Simulation summary

When an isolated sheet of BiSbTe3 [R3m] (1 layer) is calculated with r2SCAN+D3(BJ), the energy of cleavage is 0.3 J m⁻².